Calculated properties

Task: estimate the r²SCAN shifted to the HSE06 gap result for orthorhombic Na₂HgS₂ (Pbca, orthorhombic).
Answer: n (E ∥ a, λ = 589 nm) 1.98, index of refraction for b-polarized light (589 nm) 2.14 and n (E ∥ c, λ = 589 nm) 2.41